Simulation summary

* KRbH2F4 (space group I422), at 8 GPa: r²SCAN volume 12.1 Å³/atom
* C20H16F2Ge (space group Cc): r2SCAN+rVV10 energy above hull 251 meV/atom, cohesive energy 5.11 eV/atom, density 1.52 g/cm³
* amorphous In44Sn28Al21Ga7 oxide: r2SCAN with HSE06's shift (remark: a learned potential made the glass) refractive index at 633 nm 2.011
* calcium sulfate (space group I41/amd): r2SCAN shifted to the HSE06 gap onset of direct absorption at 1 per μm 8.71 eV, calculated onset above band gap 0.68 eV, onset of direct absorption at 10 per μm 8.94 eV, direct absorption at 589 nm 0.00 per μm, efficiency of an ideal solar cell 0.5 μm thick by direct absorption 0.0 %
* Sr3Al2MoO9 (space group P-3m1), electron transport: HSE06 with spin–orbit coupling Seebeck coefficient at 300 K (doping 1e+18 per cm³) -652 μV/K, Seebeck coefficient at 300 K (doping 1e+19 per cm³) -458 μV/K, Seebeck coefficient at 300 K (doping 1e+20 per cm³) -286 μV/K, Seebeck coefficient at 300 K (doping 1e+21 per cm³) -140 μV/K
* Mn2Pt5Cu (space group Cmmm), neutral vacant manganese site (Va_Mn): r²SCAN change of the net moment by a vacancy -4.84 μB
* palladium pyrophosphate (space group C2/c): r²SCAN density 4.61 g/cm³, energy above competing phases -3 meV/atom, cohesive energy 4.79 eV/atom
* HfSnSi2O8 (space group I-4m2): PET-OMat-S (machine-learned potential) lowest optical phonon at the zone centre (negative if imaginary) 143.1 cm⁻¹, mean lattice thermal conductivity at 300 K 9.999 W/(m K), lattice thermal conductivity across the c axis at 300 K 9.624 W/(m K), lattice thermal conductivity along the c axis at 300 K 10.75 W/(m K), mean lattice thermal conductivity at 300 K with a single isotope of each element 10.07 W/(m K)